Computed values

formula, symmetry, system, method, result
TiPtSi, F-43m, temperature: 300, "Boltzmann equation in PET-OMat, on a structure that the potential relaxed and DFT didn't", "mean LTC at 300 K (phonon Boltzmann equation, machine-learned force field) 25.94 W m-1 K-1; largest principal value of the lattice thermal conductivity tensor at 300 K (machine learning interatomic potential, phonon BTE) 25.94 W m-1 K-1; smallest principal value of the MLIP-based BTE lattice thermal conductivity tensor at 300 K 25.94 W m-1 K-1; κL,max/κL,min at 300 K (MLIP, BTE) 1.00; average isotopically pure lattice thermal conductivity at 300 K (BTE, machine-learning potential) 27.12 W m-1 K-1; mode-averaged relative phonon linewidth ⟨Γ/ω⟩ (MLFF + BTE, 300 K) 0.43 %"
TaW, Cm, -, PBEsol + SOC, plasma frequency ωp 6.7 eV; r.m.s. band velocity at the Fermi level 0.67 ×10⁶ m/s; electron–phonon coupling-weighted log-average phonon energy ħω_log 17 meV; λ-weighted rms phonon frequency √⟨ω²⟩ 18 meV; electron-phonon coupling constant λ times mean square phonon energy 100 meV²; phonon energy at which the cumulative electron-phonon coupling λ(ω) reaches half its total 18 meV
Bi2Li3PuSe6, C2/m, -, r2SCAN, 6s orbital population per Bi atom (occupied states) 2.0; Bi 6s-band center vs. VBM (occupied states) -10.34 eV; 6p orbital population per Bi atom (occupied states) 2.2; 6d orbital population per Pu atom (occupied states) 2.0; 5f orbital population per Pu atom (occupied states) 5.3; Pu 5f-band center vs. VBM (occupied states) -0.55 eV
Pnma antimony selenide (100) on top of Fm-3m potassium hexachloropalladate(IV) (110), -, -, r2SCAN+rVV10, work of separation per unit area 0.17 J m-2; shortest interatomic distance across the interface 2.96 Å; interface dipole -1.29 eV